Simulation summary

At the r2SCAN+rVV10 level, Ge3SiS8 in P21/m (remark: relaxed again to a c axis 7% longer than its try's) shows a lowest optical vibration at Γ of 27 cm⁻¹.
According to r2SCAN+U, KCu4MgV3O13 in P21/m has a lowest optical vibration at Γ of -13 cm⁻¹.